Computed values

Crystal, Symmetry, Theory, Result
Mg4Co, I4/m, EAM (force field), volume of the unit cell (10 atoms) 203.3 Å³
Zr2Si, I4/mcm, HSE06, volume of the unit cell (12 atoms) 231.2 Å³
Nb2CSe2, R-3m, r²SCAN+rVV10, unit cell volume (hexagonal axes) 262.5 Å³; number of atoms in the cell 15
Sn2SbIn, Fm-3m, PET-OMAD-S (machine-learned potential), unit cell volume 416.1 Å³; number of atoms in the cell 16
Ba2AgN, R3m, WC, "unit-cell volume (hexagonal axes, Z = 3) 332.0 Å³; volume per atom 27.67 Å³"
TiSn2Se6, C2/m, r²SCAN+rVV10, unit-cell volume 454.5 Å³; number of atoms in the cell 18
K9Ca3Rh4Si4, P4/nmm, r²SCAN, volume of the unit cell 1859 Å³; number of formula units Z 2
BiSb3Se4Te2, Pm, PBE+D3, volume of the unit cell 301.0 Å³; number of formula units Z 1
Rb2K2HgP2, R-3m, PBEsol, unit cell volume (hexagonal axes) 774.8 Å³; number of atoms in the cell 21
NiTi, R-3m, MEAM (force field), "unit cell volume (hexagonal axes, 6 atoms) 84.86 Å³"
ThTeSe, Pnma, r²SCAN+rVV10, conventional cell volume 336.4 Å³; number of atoms in the cell 12
FePt3Mg2, P4/mmm, SOGGA, conventional cell volume 88.11 Å³; number of formula units Z 1